Calculated properties

WMoSe2Te2 (P3m1) | rVV10 | conventional cell volume: 143.4 Å³ | number of formula units Z: 1
Rh3BSb (P-1) | r2SCAN | unit-cell volume (10 atoms): 140.1 Å³
S3SeSnZr (P3m1) | PBE+D3(BJ) | cell volume (6 atoms): 137.7 Å³
Ba3SiO5 (P-43m) | HSE06 | conventional cell volume: 164.9 Å³ | number of atoms in the cell: 9
Ti6OsIr (Pm-3) | PBE | unit cell volume: 126.3 Å³ | number of formula units Z: 1
strontium copper oxide (SrCuO4) (P-1) | SevenNet-0 (machine-learned potential) | unit-cell volume (12 atoms): 164.7 Å³
Nb2SSb2SeSi4Zr2 (P4mm) | r2SCAN | unit-cell volume: 217.1 Å³ | number of formula units Z: 1
Na5Nd4Ge4O16F (I-4) | r2SCAN+rVV10 | conventional cell volume (60 atoms): 815.4 Å³
ScAlN2 (R-3m) | PET-OMAD-S (machine-learned potential) | conventional cell volume (hexagonal axes): 116.7 Å³ | number of formula units Z: 3 | volume per atom: 9.729 Å³
F3OSb (P4_2/mnm) | r2SCAN+D4 | cell volume (Z = 4): 266.8 Å³
rubidium tin phosphide (RbSnP) (P6_3mc) | r2SCAN+rVV10 | conventional cell volume: 185.5 Å³ | number of formula units Z: 2 | volume per atom: 30.92 Å³
AlB5P6 (Cm) | GFN1-xTB (tight binding) | volume of the conventional unit cell: 323.2 Å³ | number of formula units Z: 2
hafnium nickel germanide (Hf3Ni4Ge4) (Immm) | PBEsol | volume of the unit cell: 317.9 Å³ | number of formula units Z: 2
Cd2Zn4S3Te3 (P3m1) | SG4 | unit-cell volume: 303.2 Å³ | number of formula units Z: 1 | volume per atom: 25.26 Å³
intermetallic TaNi (Cmcm) | PBEsol | unit cell volume: 112.7 Å³ | number of formula units Z: 4 | volume per atom: 14.09 Å³
ordered Hf0.5Zr1.5Au (P4mm) | SevenNet-l3i5 (machine-learned potential) | unit cell volume: 127.5 Å³ | number of atoms in the cell: 6
berthierite (FeSb2S4) (Pnma) | r2SCAN | unit cell volume: 625.8 Å³ | number of atoms in the cell: 28 | volume per atom: 22.35 Å³
intermetallic La2NiZn (R3m) | MACE-MPA-0 (machine-learned potential) (remark: doubtful: it relaxed to a cell whose proportions differ from the given one's by over 8%) | cell volume (hexagonal axes, 12 atoms): 286.6 Å³
Zn2SeTe (I-42d) | Stillinger-Weber (force field) | cell volume V: 409.7 Å³ | number of formula units Z: 4
zirconium hafnium oxide (ZrHf3O8) (Cm) | PBEsol | unit cell volume: 333.0 Å³ | number of formula units Z: 2
AgAsOS (P21) | r2SCAN | volume of the conventional unit cell: 331.5 Å³ | number of atoms in the cell: 16
intermetallic LaPt3Cu2 (P6/mmm) | SG4 | cell volume: 101.6 Å³ | number of atoms in the cell: 6
yttrium cobalt silicide (Y2CoSi3) (P6/mmm) | r2SCAN | volume of the unit cell (Z = 2): 220.6 Å³ | volume per atom: 18.38 Å³
lanthanum chromium sulfide (La3CrS6) (Pnnm) | r2SCAN | volume of the unit cell (40 atoms): 906.8 Å³